Computed values

## CdTe (cadmium(II) telluride), As dopant on a Te site paired with a Te-site vacancy
HSE06 results
remark: shallow levels aren't counted
highest stable charge state: 1 e

## α-aluminum(III) oxide, H at an interstitial site paired with H at an interstitial site
HSE06 results
remark: a lower state of H_i–H_i(+3) may be missing; shallow levels aren't counted
highest stable charge state: 3 e

## 2H-tungsten(IV) selenide, Re dopant on a W site paired with a W-site vacancy
HSE06 results
remark: shallow levels aren't counted
highest stable charge state: 0 e
lowest stable charge state q_min: -2 e

## alpha-quartz germanium(IV) oxide, Hf dopant on a Ge site paired with an O-site vacancy
HSE06 results
remark: shallow levels aren't counted
highest stable charge state: 2 e
lowest stable charge state q_min: 0 e